{"formula": "Pb2Sb2O4BrCl", "sg": "Amm2", "case": "+0.8% uniaxial strain along [001]", "xc": "PBEsol", "ε_s": 27}
{"formula": "RaBaSe2", "sg": "Pmmn", "case": "2 + 2 superlattice", "xc": "GAM", "ε_s": 15}